{"compound": "LiYBi2", "space_group": "P4/nmm", "method": "DFT (r2SCAN)", "magnetic moment [μB/formula unit]": 0.00}
{"compound": "tetragonal U3Si", "method": "BLYP", "total magnetization [μB per formula unit]": 0.00}
{"compound": "RbRhUSe3", "space_group": "Cmcm", "method": "r2SCAN+rVV10", "net magnetisation per formula unit [Bohr magnetons]": 0.00}
{"compound": "LiLa2SbO6", "space_group": "P21/c", "method": "hybrid DFT (HSE06)", "net magnetisation per formula unit [Bohr magnetons]": 0.00}
{"compound": "Mn2CrVO6", "space_group": "P21/m", "method": "DFT (r2SCAN)", "remark": "another spin order may be lower", "total spin moment per formula unit [μB]": 7.0}
{"compound": "ErCu2As2", "space_group": "P-3m1", "method": "DFT (PBEsol)", "remark": "another spin order may be lower", "net magnetisation per formula unit [Bohr magnetons]": 2.64}
{"compound": "HoPd4Au3", "space_group": "Pmmm", "method": "vdW-DF3-opt2", "remark": "4f moments left out", "magnetic moment [μB per formula unit]": 0.00}
{"compound": "Li4PbMnO6", "space_group": "C2", "method": "r2SCAN+U", "total magnetic moment per formula unit [μB]": 0.00}
{"compound": "Mo3MnGa2C2", "space_group": "P3m1", "method": "BEEF-vdW", "total spin moment [μB per formula unit]": 1.90}
{"compound": "SrCoF4", "space_group": "I41/a", "method": "r2SCAN+U", "magnetic moment [μB/formula unit]": 0.00}
{"compound": "CaHf4O9", "space_group": "I-4", "method": "DFT (r2SCAN)", "net magnetic moment [μB per formula unit]": 0.00}
{"compound": "LaSi2P6", "space_group": "Cmc21", "method": "DFT (r2SCAN)", "total magnetic moment per formula unit [μB]": 0.00}
{"compound": "NiAs-type CrSb", "space_group": "P63/mmc", "method": "DFT (PBE)", "remark": "other calculations of this phase find no net moment", "total spin moment per formula unit [μB]": 2.81}
{"compound": "NaP", "space_group": "P21/c", "method": "DFT (r2SCAN)", "magnetic moment per formula unit [μB]": 0.00}
{"compound": "LiGaSnSe4", "space_group": "I-4", "method": "r2SCAN+rVV10", "total spin moment [μB/formula unit]": 0.00}
{"compound": "Ni2FeGeO6", "space_group": "P1", "method": "r2SCAN+U", "total spin moment [μB per formula unit]": 0.00}
{"compound": "SnICl", "space_group": "Pca21", "method": "r2SCAN+rVV10", "total magnetic moment per formula unit [μB]": 0.00}
{"compound": "HfFeIr2", "space_group": "P4/mmm", "method": "DFT (r2SCAN)", "remark": "doubtful: it relaxed to a cell whose proportions differ from the given one's by over 8%; another spin order may be lower", "total magnetic moment [μB per formula unit]": 3.67}
{"compound": "C15 GdFe2", "space_group": "Fd-3m", "method": "DFT (r2SCAN)", "net magnetisation per formula unit [Bohr magnetons]": 3.36}
{"compound": "IrTl2SbO8", "space_group": "Cmmm", "method": "DFT (LDA)", "remark": "doubtful: the smearing may have much effect on the result; another spin order may be lower", "net magnetisation per formula unit [Bohr magnetons]": 0.71}
{"compound": "Ca2PbV2O8", "space_group": "R3m", "method": "DFT (r2SCAN)", "total spin moment [μB/formula unit]": 0.00}
{"compound": "LaZnSbO", "space_group": "P4/nmm", "method": "hybrid DFT (HSE06)", "total magnetization [μB per formula unit]": 0.00}
{"compound": "Cs2Np3O11", "space_group": "P4mm", "method": "DFT (r2SCAN)", "total magnetic moment per formula unit [μB]": 0.00}
{"compound": "Y2Rh2In", "space_group": "Immm", "method": "DFT (r2SCAN)", "magnetic moment [μB per formula unit]": 0.00}